Q: What does PBEsol on HSE06 bands + SOC give for ScGaAl2N4 (P3m1) (-1.5% uniaxial strain along [0001])?
A: The μ_n (directional avg., T = 300 K) is 45.22 cm2/V·s, the μ_n (∥ stress, 300 K) is 0.167 cm2/V·s, the μ_n (⊥ stress, avg., 300 K) is 67.75 cm2/V·s, the 300 K hole mobility μ_p, avg. over crystal directions is 18.57 cm2/V·s, the longitudinal hole mobility μ_h (along the stress, T = 300 K) is 0.088 cm2/V·s and the mean hole mobility transverse to the applied stress at 300 K is 27.81 cm2/V·s.

Task: estimate the PBEsol on HSE06 bands + SOC result for Ga2AlN3 (#44) (+1% (001) biaxial strain).
Answer: μ_n (directional avg., T = 300 K) 1248 cm2/V·s, mean mobility of electrons parallel to the strained plane at T = 300 K 1250 cm2/V·s, 300 K electron mobility, perpendicular to the plane of strain 1243 cm2/V·s, 300 K hole mobility μ_p, avg. over crystal directions 59.44 cm2/V·s, 300 K average hole mobility in the plane of the applied strain 59.09 cm2/V·s and out-of-plane hole mobility at 300 K (normal to the strain plane) 60.13 cm2/V·s